{"formula": "cubic Zn₄B₆O₁₂S", "sg": "I-43m", "case": "T = 300 K", "xc": "r2SCAN", "κ_L (isotopically pure) [W m-1 K-1]": 28, "isochoric heat capacity per unit volume [MJ/(m³ K)]": 2.46, "anharmonic linewidth/frequency (heat-capacity-weighted, %)": 0.93, "third- to second-order force ratio F_3/F_2 in percent at classical thermal displacements": 12}
{"formula": "cubic Ca₃PI₃", "sg": "I4₁32", "case": "T = 300 K", "xc": "r2SCAN+rVV10", "κ_L (isotopically pure) [W m-1 K-1]": 1.4, "isochoric heat capacity per unit volume [MJ/(m³ K)]": 1.20, "anharmonic linewidth/frequency (heat-capacity-weighted, %)": 2.0, "third- to second-order force ratio F_3/F_2 in percent at classical thermal displacements": 21}
{"formula": "sodalite-type tetracalcium trialuminate", "case": "T = 300 K", "xc": "r2SCAN", "κ_L (isotopically pure) [W m-1 K-1]": 6.8, "isochoric heat capacity per unit volume [MJ/(m³ K)]": 1.95, "anharmonic linewidth/frequency (heat-capacity-weighted, %)": 1.5, "third- to second-order force ratio F_3/F_2 in percent at classical thermal displacements": 14}
{"formula": "paralstonite barium calcium carbonate", "case": "T = 300 K", "xc": "r2SCAN", "κ_L (isotopically pure) [W m-1 K-1]": 1.5, "lattice thermal conductivity of a polycrystal with 100 nm grains [W m-1 K-1]": 1.3, "isochoric heat capacity per unit volume [MJ/(m³ K)]": 2.02}